1. Cr2Mn4Ga3N3 (C2/c, no. 15): r²SCAN formation energy relative to the convex hull 60 meV/atom, cohesive energy per atom 4.02 eV/atom, density of states at the Fermi energy 0.29 per eV per atom, band-structure Sommerfeld coefficient γ_band 8.0 mJ/(mol K²), mass density 6.62 g/cm^3
2. MgPdAu6 (Fmmm, no. 69): r²SCAN formation energy relative to the convex hull 19 meV/atom, cohesive energy per atom 3.54 eV/atom, density of states at the Fermi energy 0.30 per eV per atom, band-structure Sommerfeld coefficient γ_band 5.60 mJ/(mol K²), mass density 15.98 g/cm^3, ΔHf (incl. SOC) -0.253 eV/atom
3. La6RuSb2 (P-62m, no. 189): r2SCAN+rVV10 formation energy relative to the convex hull 56 meV/atom, cohesive energy per atom 4.97 eV/atom, density of states at the Fermi energy 0.78 per eV per atom, band-structure Sommerfeld coefficient γ_band 16.56 mJ/(mol K²), mass density 7.06 g/cm^3, ΔHf (incl. SOC) -0.790 eV/atom
4. LaAg2ZnF8 (P-1, no. 2): r²SCAN formation energy relative to the convex hull 111 meV/atom, cohesive energy per atom 4.08 eV/atom, density of states at the Fermi energy 0.56 per eV per atom, band-structure Sommerfeld coefficient γ_band 15.8 mJ/(mol K²), mass density 5.58 g/cm^3
5. Gd4SiCl6 (Pbam, no. 55): r2SCAN+rVV10 formation energy relative to the convex hull 12 meV/atom, cohesive energy per atom 4.86 eV/atom, density of states at the Fermi energy 0.24 per eV per atom, band-structure Sommerfeld coefficient γ_band 6.2 mJ/(mol K²), mass density 4.25 g/cm^3
6. La4Sb2AsSe (P2/m): r2SCAN+rVV10 formation energy relative to the convex hull 17 meV/atom, cohesive energy per atom 5.34 eV/atom, density of states at the Fermi energy 0.28 per eV per atom, band-structure Sommerfeld coefficient γ_band 5.36 mJ/(mol K²), mass density 6.24 g/cm^3, ΔHf (incl. SOC) -1.804 eV/atom
7. NpPu2N3 (Immm, no. 71): r²SCAN formation energy relative to the convex hull 6 meV/atom, cohesive energy per atom 5.78 eV/atom, density of states at the Fermi energy 0.71 per eV per atom, band-structure Sommerfeld coefficient γ_band 10.02 mJ/(mol K²), mass density 13.97 g/cm^3, ΔHf (incl. SOC) -1.568 eV/atom
8. MoFeNi14 (P4/mmm, no. 123): r²SCAN formation energy relative to the convex hull 43 meV/atom, cohesive energy per atom 4.72 eV/atom, density of states at the Fermi energy 1.11 per eV per atom, band-structure Sommerfeld coefficient γ_band 41.8 mJ/(mol K²), mass density 9.28 g/cm^3
9. PrB6 (Pm-3m, no. 221): r²SCAN formation energy relative to the convex hull 0.0 meV/atom, density of states at the Fermi energy 0.10 per eV per atom, band-structure Sommerfeld coefficient γ_band 1.68 mJ/(mol K²), mass density 4.81 g/cm^3; vs experimental value: density = 4.84 g/cm³ (cubic, 298 K)
10. Hg3UF6 (P-31m): r2SCAN+rVV10 formation energy relative to the convex hull 0.0 meV/atom, cohesive energy per atom 3.93 eV/atom, density of states at the Fermi energy 0.08 per eV per atom, band-structure Sommerfeld coefficient γ_band 2.0 mJ/(mol K²), mass density 9.33 g/cm^3, ΔHf (incl. SOC) -2.594 eV/atom
11. AuSnAs2 (C2/m, no. 12): r²SCAN formation energy relative to the convex hull 11 meV/atom, cohesive energy per atom 3.17 eV/atom, density of states at the Fermi energy 0.28 per eV per atom, band-structure Sommerfeld coefficient γ_band 2.68 mJ/(mol K²), mass density 8.57 g/cm^3, ΔHf (incl. SOC) -0.068 eV/atom
12. Sc3Cu2 (P4/mmm): r²SCAN formation energy relative to the convex hull 33 meV/atom, cohesive energy per atom 4.17 eV/atom, density of states at the Fermi energy 0.69 per eV per atom, band-structure Sommerfeld coefficient γ_band 8.15 mJ/(mol K²), mass density 4.67 g/cm^3
13. ZrNiIrZn (I-4m2, no. 119): r²SCAN formation energy relative to the convex hull 67 meV/atom, cohesive energy per atom 5.31 eV/atom, density of states at the Fermi energy 0.32 per eV per atom, band-structure Sommerfeld coefficient γ_band 2.96 mJ/(mol K²), mass density 11.39 g/cm^3, ΔHf (incl. SOC) -0.566 eV/atom
14. Ta2MnPd8 (C2/m, no. 12): r²SCAN formation energy relative to the convex hull 93 meV/atom, cohesive energy per atom 5.12 eV/atom, density of states at the Fermi energy 0.53 per eV per atom, band-structure Sommerfeld coefficient γ_band 13.9 mJ/(mol K²), mass density 12.41 g/cm^3, ΔHf (incl. SOC) -0.395 eV/atom
15. La6ScMg5 (Cmmm, no. 65): r²SCAN formation energy relative to the convex hull 28 meV/atom, cohesive energy per atom 3.09 eV/atom, density of states at the Fermi energy 1.03 per eV per atom, band-structure Sommerfeld coefficient γ_band 29.2 mJ/(mol K²), mass density 4.39 g/cm^3
16. HfIr5Al4 (P4/mmm, no. 123): r²SCAN formation energy relative to the convex hull 0.0 meV/atom, cohesive energy per atom 6.69 eV/atom, density of states at the Fermi energy 0.16 per eV per atom, band-structure Sommerfeld coefficient γ_band 3.7 mJ/(mol K²), mass density 14.63 g/cm^3, ΔHf (incl. SOC) -1.032 eV/atom
17. La3IrSe2 (Fddd): r2SCAN+rVV10 formation energy relative to the convex hull 6 meV/atom, cohesive energy per atom 6.05 eV/atom, density of states at the Fermi energy 0.58 per eV per atom, band-structure Sommerfeld coefficient γ_band 8.16 mJ/(mol K²), mass density 7.54 g/cm^3, ΔHf (incl. SOC) -1.760 eV/atom
18. HfZr5C4 (C2/m): r²SCAN formation energy relative to the convex hull 63 meV/atom, cohesive energy per atom 7.36 eV/atom, density of states at the Fermi energy 0.41 per eV per atom, band-structure Sommerfeld coefficient γ_band 9.7 mJ/(mol K²), mass density 7.30 g/cm^3, ΔHf (incl. SOC) -0.830 eV/atom
19. YNi4In8 (I4/mmm, no. 139): r²SCAN formation energy relative to the convex hull 106 meV/atom, cohesive energy per atom 3.44 eV/atom, density of states at the Fermi energy 0.38 per eV per atom, band-structure Sommerfeld coefficient γ_band 11.6 mJ/(mol K²), mass density 8.57 g/cm^3
20. LaHfCo6B4 (Pmmm): r²SCAN formation energy relative to the convex hull 85 meV/atom, cohesive energy per atom 5.65 eV/atom, density of states at the Fermi energy 0.21 per eV per atom, band-structure Sommerfeld coefficient γ_band 6.0 mJ/(mol K²), mass density 9.18 g/cm^3, ΔHf (incl. SOC) -0.365 eV/atom
21. MgCoB4 (Pbam, no. 55): r²SCAN formation energy relative to the convex hull 0.0 meV/atom, cohesive energy per atom 5.44 eV/atom, density of states at the Fermi energy 0.12 per eV per atom, band-structure Sommerfeld coefficient γ_band 1.68 mJ/(mol K²), mass density 4.17 g/cm^3
22. UFe2Al10 (Cmcm, no. 63): r²SCAN formation energy relative to the convex hull 0.0 meV/atom, cohesive energy per atom 4.15 eV/atom, density of states at the Fermi energy 0.45 per eV per atom, band-structure Sommerfeld coefficient γ_band 13.8 mJ/(mol K²), mass density 5.16 g/cm^3
23. SrIrZn3 (C2/m, no. 12): r²SCAN formation energy relative to the convex hull 25 meV/atom, cohesive energy per atom 3.02 eV/atom, density of states at the Fermi energy 0.49 per eV per atom, band-structure Sommerfeld coefficient γ_band 5.75 mJ/(mol K²), mass density 8.05 g/cm^3, ΔHf (incl. SOC) -0.349 eV/atom
24. ErPdGe (Imm2, no. 44): r²SCAN formation energy relative to the convex hull 0.0 meV/atom, density of states at the Fermi energy 0.35 per eV per atom, band-structure Sommerfeld coefficient γ_band 2.46 mJ/(mol K²), mass density 10.14 g/cm^3
25. Hf3NiAl3Ge2 (P-62m, no. 189): r²SCAN formation energy relative to the convex hull 38 meV/atom, cohesive energy per atom 5.32 eV/atom, density of states at the Fermi energy 0.40 per eV per atom, band-structure Sommerfeld coefficient γ_band 8.46 mJ/(mol K²), mass density 9.21 g/cm^3, ΔHf (incl. SOC) -0.620 eV/atom
26. HfTiCu2Ge4 (P4mm, no. 99): r²SCAN formation energy relative to the convex hull 14 meV/atom, cohesive energy per atom 4.67 eV/atom, density of states at the Fermi energy 0.44 per eV per atom, band-structure Sommerfeld coefficient γ_band 8.24 mJ/(mol K²), mass density 8.62 g/cm^3, ΔHf (incl. SOC) -0.373 eV/atom
27. Y5In2Ga2 (Cmce, no. 64): r²SCAN formation energy relative to the convex hull 60 meV/atom, cohesive energy per atom 4.06 eV/atom, density of states at the Fermi energy 0.71 per eV per atom, band-structure Sommerfeld coefficient γ_band 15.03 mJ/(mol K²), mass density 5.61 g/cm^3
28. CaScZn17 (R3m, no. 160): r²SCAN formation energy relative to the convex hull 19 meV/atom, cohesive energy per atom 1.84 eV/atom, density of states at the Fermi energy 0.24 per eV per atom, band-structure Sommerfeld coefficient γ_band 10.8 mJ/(mol K²), mass density 6.83 g/cm^3
29. NbVW (Imma, no. 74): r²SCAN formation energy relative to the convex hull 13 meV/atom, cohesive energy per atom 6.43 eV/atom, density of states at the Fermi energy 0.45 per eV per atom, band-structure Sommerfeld coefficient γ_band 3.18 mJ/(mol K²), mass density 11.16 g/cm^3, ΔHf (incl. SOC) -0.060 eV/atom
30. ScZr2Mn (I4/mmm, no. 139): r²SCAN formation energy relative to the convex hull 103 meV/atom, cohesive energy per atom 4.63 eV/atom, density of states at the Fermi energy 1.05 per eV per atom, band-structure Sommerfeld coefficient γ_band 9.92 mJ/(mol K²), mass density 5.49 g/cm^3
31. SrY4Al5 (P4/mmm, no. 123): r²SCAN formation energy relative to the convex hull 95 meV/atom, cohesive energy per atom 3.99 eV/atom, density of states at the Fermi energy 0.40 per eV per atom, band-structure Sommerfeld coefficient γ_band 9.5 mJ/(mol K²), mass density 3.89 g/cm^3
32. Cu6ZnGa3 (P2_1/m, no. 11): r²SCAN formation energy relative to the convex hull 30 meV/atom, cohesive energy per atom 3.43 eV/atom, density of states at the Fermi energy 0.25 per eV per atom, band-structure Sommerfeld coefficient γ_band 6.0 mJ/(mol K²), mass density 8.63 g/cm^3